Calculated properties

A-site-ordered perovskite LaCu3Fe4O12; r2SCAN+U; E(VB) − E(VB−1) in the spin channel of the valence-band maximum: 0.00 eV
beta-quartz-type iron phosphate; r2SCAN+U; E(VB) − E(VB−1) in the spin channel of the valence-band maximum: 0.00 eV
BaTaV2O8 in P1; r2SCAN+U; E(VB) − E(VB−1) in the spin channel of the valence-band maximum: 2.50 eV
TlMn(CO3)2 in P-1; r2SCAN+U; E(VB) − E(VB−1) in the spin channel of the valence-band maximum: 0.45 eV